When TiW2 (P-3m1) is calculated with EAM (force field), the volume of the unit cell (Z = 1) is 49.92 Å³.
When Sr3Ag2Zn (P2/m) is calculated with PET-OMAD-S (machine-learned potential), the unit cell volume (Z = 1) is 169.3 Å³.
When EuPtGe3 (I4mm) is calculated with PBEsol, the conventional cell volume (10 atoms) is 196.0 Å³.
We ran r2SCAN+D3(BJ) on N (Pa-3) and found that its conventional cell volume (8 atoms) is 158.0 Å³.